DFT results

crystal; symmetry; method; result
Ag2GeS3; Imm2; HSE06+SOC; "undoped carriers of each sign (600 K) 1.5e+16 per cm³; undoped carriers of each sign (900 K) 4.2e+17 per cm³"
Sr3Al2P4; C2/c, No. 15; r²SCAN+SOC; undoped carriers of each sign (900 K) 3.3e+15 per cm³